Simulation summary

## tetragonal In2SiTe [I-42d]
r2SCAN+rVV10 results
principal component of the electric field gradient at the indium site: -25.3 ×10²¹ V/m²
In-site field-gradient asymmetry parameter: 0.46
magnitude of the In quadrupole coupling constant: 473 MHz
maximum indium nuclear quadrupole resonance (NQR) frequency: 77.4 MHz
principal component of the electric field gradient at the silicon site: -0.174 ×10²¹ V/m²
Si-site field-gradient asymmetry parameter: 0.00

## Zr6O [Pnma]
r2SCAN meta-GGA results
principal component of the electric field gradient at the oxygen site: 0.28 ×10²¹ V/m²
O-site field-gradient asymmetry parameter: 0.00
magnitude of the O quadrupole coupling constant: 0.173 MHz
maximum oxygen nuclear quadrupole resonance (NQR) frequency: 0.052 MHz

## orthorhombic vanadium(IV) selenide (VSe2) [Cmce]
r2SCAN+rVV10 results
principal component of the electric field gradient at the vanadium site: -5.50 ×10²¹ V/m²
V-site field-gradient asymmetry parameter: 0.01
magnitude of the V quadrupole coupling constant: 6.92 MHz
maximum vanadium nuclear quadrupole resonance (NQR) frequency: 1.48 MHz

## monoclinic In2RuLa4 [P2_1/m]
r2SCAN meta-GGA results
principal component of the electric field gradient at the ruthenium site: 16.7 ×10²¹ V/m²
Ru-site field-gradient asymmetry parameter: 0.47
magnitude of the Ru quadrupole coupling constant: 185 MHz
maximum ruthenium nuclear quadrupole resonance (NQR) frequency: 53.4 MHz